DFT results

When hexagonal AlTi₂N [No. 194] is calculated with DFT (r2SCAN), the Re εr at 633 nm wavelength is 6.0 and the ε2 at 633 nm is 14. We ran DFT (r2SCAN) on orthorhombic Pd₅ZrSc₂ [No. 55] and found that its Re εr at 633 nm wavelength is -0.16 and its ε2 at 633 nm is 16. We ran DFT (r2SCAN) on rhombohedral Au₆PdBa₂Si [No. 166] and found that its Re εr at 633 nm wavelength is -1.4 and its ε2 at 633 nm is 14. When rhombohedral AlMg₃Sr₂ [No. 166] is calculated with DFT (r2SCAN), the Re εr at 633 nm wavelength is -12 and the ε2 at 633 nm is 11. When orthorhombic Cu₂MgLa [No. 59] is calculated with DFT (r2SCAN), the Re εr at 633 nm wavelength is -5.0 and the ε2 at 633 nm is 14. When tetragonal PtIrRh [No. 107] is calculated with DFT (r2SCAN), the Re εr at 633 nm wavelength is -28 and the ε2 at 633 nm is 33. When rhombohedral Bi₄PtPd₂ [No. 166] is calculated with DFT (r2SCAN), the Re εr at 633 nm wavelength is -14 and the ε2 at 633 nm is 18. When ZrNbAu [P4/nmm] is calculated with DFT (r2SCAN), the Re εr at 633 nm wavelength is 4.7 and the ε2 at 633 nm is 20.